formula, space group, functional, remark, result
LaAl₂Ge₂, P3̄m1, r2SCAN, -, volume of the conventional unit cell 112.4 Å³; number of atoms in the cell 5
Pb₂FeSbO₆, Fm3̄m, PBEsol, not the ground state, cell volume V (Z = 4) 506.7 Å³
Rb₃CaCe₂S₆, C2/m, r2SCAN+rVV10, -, volume of the conventional unit cell (Z = 2) 682.6 Å³
NiS₂, P2₁/c, r2SCAN+rVV10, -, unit cell volume (Z = 2) 98.80 Å³
MgV₂O₃, P3̄m1, r2SCAN+U, -, unit cell volume 58.92 Å³; number of atoms in the cell 6
NiCoSi4, R-3m, PBE, -, unit-cell volume (hexagonal axes) 233.9 Å³; number of atoms in the cell 18; volume per atom 12.99 Å³
K₂UTiO₆, Fm3̄m, r2SCAN, -, volume of the conventional unit cell (Z = 4) 537.6 Å³
BaSi2, P6/mmm, PBE, -, cell volume (Z = 1) 75.87 Å³